Computed values

Within DFT (r2SCAN), tetragonal Pt₃Au (space group I4/mmm) is found to have a volume of the unit cell (8 atoms) of 126.4 Å³. Within DFT (r2SCAN), La4NS3 (space group I4/mmm) is found to have a volume of the unit cell of 383.5 Å³ and a number of atoms in the cell of 16. Within MACE-MPA-0 (machine-learned potential), monoclinic VMoWS₄ (space group Cm) (remark: not the ground state) is found to have a volume of the unit cell (Z = 2) of 223.4 Å³ and a volume per atom of 15.96 Å³. Within BEEF-vdW, apatite Ca₅(PO₄)₃F is found to have a volume of the unit cell (42 atoms) of 546.4 Å³. Within r2SCAN+rVV10, cubic NaTl₂AlF₆ (space group Fm3̄m) is found to have a volume of the unit cell of 561.0 Å³, a number of formula units Z of 4 and a volume per atom of 14.02 Å³. Within r2SCAN+rVV10, MgCdPt4Ga2 (space group Cmmm) is found to have a volume of the unit cell of 245.5 Å³, a number of formula units Z of 2 and a volume per atom of 15.34 Å³. Within DFT (r2SCAN), monoclinic Sr₂Ge₃S₈ (space group C2/m) is found to have a volume of the unit cell of 603.4 Å³, a number of atoms in the cell of 26 and a volume per atom of 23.21 Å³. NbPb2 (space group P6222) was studied in DFT (PBE), where its volume of the unit cell equals 213.3 Å³ and its number of formula units Z equals 3.